Calculated properties

WMo$_3$VC$_5$ (Amm2) (+2% [001] uniaxial strain) was studied in r²SCAN, where its longest center-to-vertex distance in the W coordination polyhedron equals 2.201 Å and its mean transverse normal strain equals -0.427 %.

La2IrCl (R-3m) was studied in r²SCAN+rVV10, where its formation energy from the elements equals -1.5 eV atom⁻¹.

Within r²SCAN, the aluminium tantalate(010) surface (Pbcn) (outermost layer 2 O, subsurface Al, from the bulk band edges) is found to have a surface electron affinity of 3.2 eV.

Electron transport in benitoite-type KMgP$_3$O$_9$ was studied in r²SCAN + SOC, where its Seebeck coefficient α for a doping density of 1e+18/cm³ at 300 K equals -412 μV/K, its Seebeck coefficient α for a doping density of 1e+19/cm³ at 300 K equals -219 μV/K and its Seebeck coefficient α for a doping density of 1e+20/cm³ at 300 K equals -70 μV/K.

D022 NbPd$_3$ (biaxially strained by -0.5% in the (110) plane) was studied in GGA-PBEsol, where its lowest optical phonon frequency at Γ (imaginary shown as negative) equals 154.7 cm^-1.

Within HSE06+BSE, rutile-type zirconium oxide is found to have a lowest direct exciton binding energy of 0.396 eV and a refractive index at 589 nm including excitonic effects of 2.271. In the lab, ZrO2 (phase not stated) shows a refractive index of 2.2 (mean index).

Within HSE, Sc$_2$PdAg (Immm) is found to have a V/N of 19 Å³/atom.

Ba$_2$BiCl (R-3m) was studied in HSE, where its theoretical E$_g$^dir equals 1.43 eV, its theoretical energy gap including spin-orbit interaction equals 0.75 eV and its theoretical smallest same-k valence-to-conduction gap with SOC equals 1.10 eV.